* Ti4AlSiN2 [P-6m2]: r2SCAN bulk modulus 178 GPa
* Rh2As [Fm-3m]: r2SCAN bulk modulus 211 GPa
* Pb4SrTe5 [R-3m]: PET-MAD-S 1.6 (machine-learned potential) bulk modulus 38 GPa
* γ-Ge3N4 [Fd-3m]: vdW-DF3-opt2 bulk modulus 221 GPa [measured: bulk modulus 295 GPa (γ, spinel, equation of state)]